Simulation summary

We ran r2SCAN+U+rVV10 on monoclinic K3TiBr6 [P21/c] and found that its unit-cell volume is 646.4 Å³ and its number of atoms in the cell is 20. When orthorhombic Y2SeS2 [Immm] is calculated with r2SCAN, the unit-cell volume is 276.8 Å³ and the number of atoms in the cell is 10. We ran r2SCAN on tetragonal CrPt5Si [P4/mmm] and found that its unit-cell volume is 106.0 Å³ and its number of atoms in the cell is 7. When monoclinic C10H6N8 [P21/c] is calculated with r2SCAN+rVV10, the unit-cell volume (Z = 2) is 480.0 Å³. We ran r2SCAN on MgSn [P4/mmm] and found that its unit-cell volume (Z = 1) is 46.92 Å³. When ZrTi2Se6 [P-3m1] is calculated with HSE06+D3(BJ), the unit-cell volume (Z = 1) is 192.5 Å³ and the volume per atom is 21.39 Å³. We ran r2SCAN+rVV10 on monoclinic K2CuPdCl6 [P21/m] and found that its unit-cell volume is 594.0 Å³ and its number of formula units Z is 2. When tetragonal BaO2 [I4/mmm] is calculated with r2SCAN, the unit-cell volume is 99.54 Å³ and the number of formula units Z is 2. When Hf3AuAl3Si2 [P-62m] is calculated with TPSS, the unit-cell volume is 151.8 Å³ and the number of atoms in the cell is 9. We ran r2SCAN on Pt2Sn [I4/mmm] and found that its unit-cell volume is 115.6 Å³, its number of atoms in the cell is 6 and its volume per atom is 19.27 Å³. When trigonal rubidium hexafluoroplumbate(IV) [P-3m1] is calculated with r2SCAN, the unit-cell volume (Z = 1) is 157.1 Å³. We ran r2SCAN on KAuO2 [Pmmm] and found that its unit-cell volume is 63.48 Å³, its number of formula units Z is 1 and its volume per atom is 15.87 Å³. We ran MACE-MPA-0 (machine-learned potential) on CuAuO2 [P63/mmc] and found that its unit-cell volume (8 atoms) is 97.61 Å³. When P [Imma] is calculated with r2SCAN, the unit-cell volume (4 atoms) is 64.12 Å³. When LiTl2AuTe2 [Ibam] is calculated with r2SCAN+rVV10, the unit-cell volume (24 atoms) is 675.4 Å³. When tetragonal SrPbBr4 [P4/nmm] is calculated with MACE-MPA-0+D3(BJ) (machine-learned potential), the unit-cell volume is 395.4 Å³ and the number of formula units Z is 2.